Computed values

SbCr$_{2}$AlO$_{6}$ (R3, No. 146) / HSE06 / polycrystalline shear modulus in the Voigt-Reuss-Hill approximation: 88.11 GPa / Hill-averaged Young's modulus: 230.9 GPa / elastic constant C$_{11}$: 341.6 GPa / elastic constant C$_{12}$: 168.7 GPa / elastic constant C$_{13}$: 142.2 GPa / elastic constant C$_{33}$: 259.6 GPa
TiSi3O8 (P2/m) / PBEsol / polycrystalline shear modulus in the Voigt-Reuss-Hill approximation: 178.1 GPa / Hill-averaged Young's modulus: 439.0 GPa / ν$_{H}$: 0.233 / longitudinal sound velocity v$_{l}$ (polycrystalline): 10.97 km s⁻¹ / v$_{t}$ (polycrystal): 6.476 km s⁻¹
Ta10MoW (P-1) / EAM (force field) / polycrystalline shear modulus in the Voigt-Reuss-Hill approximation: 75.35 GPa / Hill-averaged Young's modulus: 201.3 GPa / highest Γ-point phonon frequency of the simulation cell: 192.1 1/cm / formation energy referenced to the C2/m phases of Ta$_{5}$Mo and Ta$_{5}$W: -0.164 meV atom⁻¹ / ν$_{H}$: 0.336 / longitudinal sound velocity v$_{l}$ (polycrystalline): 4.301 km s⁻¹
Mg$_{2}$Sc$_{2}$Cd$_{3}$Zn (P-4m2, No. 115) / PET-OMat-S (machine-learned potential) / polycrystalline shear modulus in the Voigt-Reuss-Hill approximation: 30.08 GPa / Hill-averaged Young's modulus: 76.84 GPa / elastic constant C$_{11}$: 112.5 GPa / elastic constant C$_{12}$: 11.30 GPa / elastic constant C$_{13}$: 48.87 GPa / elastic constant C$_{33}$: 74.30 GPa
CrMn$_{2}$Ga (Fm-3m, No. 225) / PET-OMat-S (machine-learned potential) / polycrystalline shear modulus in the Voigt-Reuss-Hill approximation: 79.63 GPa / Hill-averaged Young's modulus: 204.1 GPa / elastic constant C$_{11}$: 226.8 GPa / elastic constant C$_{12}$: 120.4 GPa / elastic constant C$_{44}$: 104.3 GPa / ν$_{H}$: 0.282
BaZn$_{2}$O$_{3}$ (Immm, No. 71) / vdW-DF-cx / polycrystalline shear modulus in the Voigt-Reuss-Hill approximation: 56.00 GPa / Hill-averaged Young's modulus: 145.6 GPa / ν$_{H}$: 0.300 / longitudinal sound velocity v$_{l}$ (polycrystalline): 5.475 km s⁻¹ / v$_{t}$ (polycrystal): 2.925 km s⁻¹
tribarium silicate (P-43m, No. 215) / rigid-ion Morse (force field) / polycrystalline shear modulus in the Voigt-Reuss-Hill approximation: 29.85 GPa / Hill-averaged Young's modulus: 76.79 GPa / elastic constant C$_{11}$: 88.74 GPa / elastic constant C$_{12}$: 45.51 GPa / elastic constant C$_{44}$: 37.05 GPa / ν$_{H}$: 0.286
K$_{3}$OsS$_{4}$ (I4/mmm, No. 139) / MACE-MPA-0 (machine-learned potential) (remark: doubtful: it relaxed to a cell whose proportions differ from the given one's by over 8%) / polycrystalline shear modulus in the Voigt-Reuss-Hill approximation: 9.20 GPa / Hill-averaged Young's modulus: 24.12 GPa / elastic constant C$_{11}$: 44.43 GPa / elastic constant C$_{12}$: 26.71 GPa / elastic constant C$_{13}$: 12.14 GPa / elastic constant C$_{33}$: 21.46 GPa
Zr$_{2}$V$_{6}$SiGe$_{3}$ (C2, No. 5) / MACE-MPA-0 (machine-learned potential) / polycrystalline shear modulus in the Voigt-Reuss-Hill approximation: 75.91 GPa / Hill-averaged Young's modulus: 194.1 GPa / ν$_{H}$: 0.279 / longitudinal sound velocity v$_{l}$ (polycrystalline): 6.140 km s⁻¹ / v$_{t}$ (polycrystal): 3.401 km s⁻¹ / elastic Debye temperature θ$_{D}$: 452.6 K
NaScPb$_{2}$O$_{6}$ (R3, No. 146) / MACE-MPA-0 (machine-learned potential) / polycrystalline shear modulus in the Voigt-Reuss-Hill approximation: 47.77 GPa / Hill-averaged Young's modulus: 122.8 GPa / elastic constant C$_{11}$: 171.3 GPa / elastic constant C$_{12}$: 77.81 GPa / elastic constant C$_{13}$: 55.26 GPa / elastic constant C$_{33}$: 144.1 GPa
TaNb$_{2}$Mo$_{5}$ (I4/mmm, No. 139) / PET-OMat-S (machine-learned potential) / polycrystalline shear modulus in the Voigt-Reuss-Hill approximation: 76.44 GPa / Hill-averaged Young's modulus: 205.9 GPa / elastic constant C$_{11}$: 370.8 GPa / elastic constant C$_{12}$: 150.1 GPa / elastic constant C$_{13}$: 151.5 GPa / elastic constant C$_{33}$: 369.9 GPa
KLaZr$_{2}$O$_{6}$ (C2/m, No. 12) / PBEsol / polycrystalline shear modulus in the Voigt-Reuss-Hill approximation: 33.85 GPa / Hill-averaged Young's modulus: 89.25 GPa / ν$_{H}$: 0.318 / longitudinal sound velocity v$_{l}$ (polycrystalline): 5.596 km s⁻¹ / v$_{t}$ (polycrystal): 2.889 km s⁻¹ / elastic Debye temperature θ$_{D}$: 362.9 K
ZnInGaTe$_{2}$S$_{2}$ (P1, No. 1) / MACE-MPA-0 (machine-learned potential) / polycrystalline shear modulus in the Voigt-Reuss-Hill approximation: 18.72 GPa / Hill-averaged Young's modulus: 47.59 GPa / highest Γ-point phonon frequency of the simulation cell: 295.8 1/cm / formation energy referenced to the I-4 phases of ZnInGaTe$_{4}$ and ZnInGaS$_{4}$: 29.58 meV atom⁻¹ / ν$_{H}$: 0.271 / longitudinal sound velocity v$_{l}$ (polycrystalline): 3.542 km s⁻¹
Ba4Ir2Pt2C3N (Fmmm) / PET-OMat-S (machine-learned potential) / polycrystalline shear modulus in the Voigt-Reuss-Hill approximation: 35.21 GPa / Hill-averaged Young's modulus: 93.05 GPa / ν$_{H}$: 0.321 / longitudinal sound velocity v$_{l}$ (polycrystalline): 3.961 km s⁻¹ / v$_{t}$ (polycrystal): 2.032 km s⁻¹ / elastic Debye temperature θ$_{D}$: 240.8 K
Pd7In (I4/mmm) / PET-MAD-S 1.6 (machine-learned potential) / polycrystalline shear modulus in the Voigt-Reuss-Hill approximation: 42.95 GPa / Hill-averaged Young's modulus: 118.1 GPa / elastic constant C$_{11}$: 190.2 GPa / elastic constant C$_{12}$: 133.2 GPa / elastic constant C$_{13}$: 145.9 GPa / elastic constant C$_{33}$: 187.3 GPa
Zr$_{2}$NbSb (Ama2, No. 40) / PET-OMAD-S (machine-learned potential) / polycrystalline shear modulus in the Voigt-Reuss-Hill approximation: 49.19 GPa / Hill-averaged Young's modulus: 129.4 GPa / ν$_{H}$: 0.316 / longitudinal sound velocity v$_{l}$ (polycrystalline): 4.717 km s⁻¹ / v$_{t}$ (polycrystal): 2.447 km s⁻¹ / elastic Debye temperature θ$_{D}$: 300.1 K